First-principles data

Within r2SCAN meta-GGA, Co4Pt5(3 0 1) surface [I4/mmm] (outermost layer Co4Pt5, subsurface Co4Pt5) is found to have a Pt magnetic moment (topmost sites, within atomic spheres) of 0.33 μ_B and a Co magnetic moment (topmost sites, within atomic spheres) of 2.23 μ_B.

Interstitial P in CuPt-ordered In2AsP [R3m] (in the growth that favours it most) was studied in r2SCAN+rVV10 with HSE06 band edges, where its ΔEf(q = +3) with the Fermi energy at the VBM equals 2.71 eV, its ΔEf(q = +2) with the Fermi energy at the VBM equals 2.56 eV, its ΔEf(q = +1) with the Fermi energy at the VBM equals 2.62 eV, its ΔEf(q = 0) with the Fermi energy at the VBM equals 2.86 eV and its ΔEf(q = -1) with the Fermi energy at the VBM equals 4.04 eV.